Calculated properties

According to GGA-PBEsol, FeCo3Pd [P-1] (P-1 order with 62% unlike pairs) has a density of states within about 0.4 eV of the Fermi level of 1.055 states/eV per atom, a spin polarisation near the Fermi level of -56.53 %, a largest spin moment on one atom of 2.695 μB and an energy relative to the Cm order of -8.776 meV/atom.